DFT results

[HSE06 + SOC] Ga2AlTe3 [C2/m]: undoped conductivity σ divided by scattering time τ at 900 K = 8.1e-05 ×10¹⁸ per Ω m s
[r²SCAN + SOC] SrAu2GeSe4 [I222] (remark: The undoped crystal's own electrons and holes change the coefficient by 10 μV/K or more up to 10¹⁸ per cm³ at 900 K, and the second set's often at heavier doping and lower temperature too. Those values hang on the gap, and on giving electrons and holes the same relaxation time. r2SCAN usually makes a gap too narrow. HSE06 gives these bands a gap of 1.11 eV): undoped conductivity σ divided by scattering time τ at 600 K = 0.0038 ×10¹⁸ per Ω m s, undoped conductivity σ divided by scattering time τ at 900 K = 0.070 ×10¹⁸ per Ω m s
[HSE06 + SOC] Pt4SeS3 [P-4m2]: σa/τ (undoped, 900 K) = 0.0017 ×10¹⁸ per Ω m s, σcc/τ at zero doping and T = 900 K = 0.0016 ×10¹⁸ per Ω m s
[HSE06 + SOC] lanthanum aluminum germanide (LaAlGe) [I41md]: σa/τ (undoped, 300 K) = 40 ×10¹⁸ per Ω m s, σa/τ (undoped, 600 K) = 55 ×10¹⁸ per Ω m s, σa/τ (undoped, 900 K) = 75 ×10¹⁸ per Ω m s, σcc/τ at zero doping and T = 300 K = 25 ×10¹⁸ per Ω m s, σcc/τ at zero doping and T = 600 K = 35 ×10¹⁸ per Ω m s, σcc/τ at zero doping and T = 900 K = 49 ×10¹⁸ per Ω m s
[r²SCAN + SOC] MgSnAsP [I212121]: σa/τ (undoped, 900 K) = 0.00098 ×10¹⁸ per Ω m s, undoped conductivity σ along lattice vector b divided by scattering time τ at 900 K = 0.00098 ×10¹⁸ per Ω m s, σcc/τ at zero doping and T = 900 K = 0.00096 ×10¹⁸ per Ω m s
[HSE06 + SOC] AgBi2CuO2Se2 [P-4m2]: σa/τ (undoped, 600 K) = 0.0030 ×10¹⁸ per Ω m s, σa/τ (undoped, 900 K) = 0.089 ×10¹⁸ per Ω m s, σcc/τ at zero doping and T = 600 K = 0.00099 ×10¹⁸ per Ω m s, σcc/τ at zero doping and T = 900 K = 0.022 ×10¹⁸ per Ω m s
[HSE06 + SOC] PtSeS [P3m1]: σa/τ (undoped, 300 K) = 2.9e-05 ×10¹⁸ per Ω m s, σa/τ (undoped, 600 K) = 0.028 ×10¹⁸ per Ω m s, σa/τ (undoped, 900 K) = 0.40 ×10¹⁸ per Ω m s, σcc/τ at zero doping and T = 300 K = 4.8e-05 ×10¹⁸ per Ω m s, σcc/τ at zero doping and T = 600 K = 0.040 ×10¹⁸ per Ω m s, σcc/τ at zero doping and T = 900 K = 0.51 ×10¹⁸ per Ω m s
[HSE06 + SOC] SrCuInS3 [P21/m]: undoped conductivity σ divided by scattering time τ at 900 K = 0.00024 ×10¹⁸ per Ω m s